HfTi$_2$Al$_2$ intermetallic, thin (100)-oriented layer, thickness ≈ 7 Å, indices referred to the ordered cell, Mg substituted for the outermost Al | r²SCAN (remark: doubtful) | density of states within about 0.2 eV of the Fermi level: 0.926 states/eV per atom
monoclinic HfPdNi$_2$Si$_4$ (hafnium palladium nickel silicide) in Pm, under uniaxial strain of +2.4% in the [001] direction, other dimensions fixed | LDA | density of states within about 0.2 eV of the Fermi level: 0.455 states/eV per atom
TiPd5 in Cmmm | HSE06 | density of states within about 0.2 eV of the Fermi level: 0.271 states/eV per atom
tetragonal Nb$_2$MoGa$_2$ intermetallic in P4/mbm, (101)-oriented surface, film thickness 6.2 Å | HSE06 | density of states within about 0.2 eV of the Fermi level: 0.419 states/eV per atom